PBEsol+DMFT at 600 K with a fixed double counting predicts that Sn₃Ti₅ in P6₃/mcm has a magnetic ions' share of the states at the poorer edge of the gap by DMFT, taken as 0 if there is no gap or a wide band sets it of 0.0 %.
PBEsol+DMFT at 600 K with a fixed double counting gives Ni₂VScH₆ in Amm2 a magnetic ions' share of the states at the poorer edge of the gap by DMFT, taken as 0 if there is no gap or a wide band sets it of 0.0 %.
PBEsol+DMFT at 600 K with a fixed double counting gives MnTaB in P6̄2m (double counting: fixed, kelvin: 600) a magnetic ions' share of the states at the poorer edge of the gap by DMFT, taken as 0 if there is no gap or a wide band sets it of 0.0 %.
PBEsol+DMFT at 600 K gives gamma-FeLiO₂ (double counting: following, kelvin: 600) a magnetic ions' share of the states at the poorer edge of the gap by DMFT, taken as 0 if there is no gap or a wide band sets it of 43 %.
PBEsol+DMFT at 600 K with a fixed double counting gives PbNi₄Ac in Cmmm (double counting: fixed, kelvin: 600) a magnetic ions' share of the states at the poorer edge of the gap by DMFT, taken as 0 if there is no gap or a wide band sets it of 0.0 %.
PBEsol+DMFT at 600 K with a fixed double counting predicts that ThMn2GeC in Cmcm (double counting: fixed, kelvin: 600) has a magnetic ions' share of the states at the poorer edge of the gap by DMFT, taken as 0 if there is no gap or a wide band sets it of 0.0 %.
PBEsol+DMFT at 600 K with U = 6 eV gives TcAl₄ZnS₈ in Pmn2₁ (u: 6.0, double counting: following, kelvin: 600) a magnetic ions' share of the states at the poorer edge of the gap by DMFT, taken as 0 if there is no gap or a wide band sets it of 78 %.
PBEsol+DMFT at 600 K predicts that γ-Co₂SiO₄ (double counting: following, kelvin: 600) has a magnetic ions' share of the states at the poorer edge of the gap by DMFT, taken as 0 if there is no gap or a wide band sets it of 92 % and a mean lasting moment of the Co atoms by DMFT of 2.9 μB.
PBEsol+DMFT at 600 K with a fixed double counting predicts that CoMnAs in F4̄3m (double counting: fixed, kelvin: 600) has a magnetic ions' share of the states at the poorer edge of the gap by DMFT, taken as 0 if there is no gap or a wide band sets it of 0.0 %.
PBEsol+DMFT at 600 K with a fixed double counting gives cattierite (CoS₂) a magnetic ions' share of the states at the poorer edge of the gap by DMFT, taken as 0 if there is no gap or a wide band sets it of 0.0 % and a mean lasting moment of the Co atoms by DMFT of 0.8 μB.
PBEsol+DMFT at 600 K predicts that Cr₃SeBr₇ in P3m1 has a magnetic ions' share of the states at the poorer edge of the gap by DMFT, taken as 0 if there is no gap or a wide band sets it of 62 % and a mean lasting moment of the Cr atoms by DMFT of 3.2 μB.
PBEsol+DMFT at 600 K gives Ba2CrRuO6 in Fm-3m (double counting: following, kelvin: 600) a magnetic ions' share of the states at the poorer edge of the gap by DMFT, taken as 0 if there is no gap or a wide band sets it of 33 %.
PBEsol+DMFT at 1200 K gives CrAl₃O₆ in R3 (double counting: following, kelvin: 1200) a magnetic ions' share of the states at the poorer edge of the gap by DMFT, taken as 0 if there is no gap or a wide band sets it of 80 %.
PBEsol+DMFT at 600 K with a fixed double counting predicts that SnNi₄Lu in F4̄3m has a magnetic ions' share of the states at the poorer edge of the gap by DMFT, taken as 0 if there is no gap or a wide band sets it of 0.0 %.
PBEsol+DMFT at 600 K gives CrK₂Cl₄ in P4/mmm (double counting: following, kelvin: 600) a magnetic ions' share of the states at the poorer edge of the gap by DMFT, taken as 0 if there is no gap or a wide band sets it of 71 % and a mean lasting moment of the Cr atoms by DMFT of 4.0 μB.
PBEsol+DMFT at 600 K gives Fe₃O₄ in I4₁/amd (double counting: following, kelvin: 600) a magnetic ions' share of the states at the poorer edge of the gap by DMFT, taken as 0 if there is no gap or a wide band sets it of 71 %.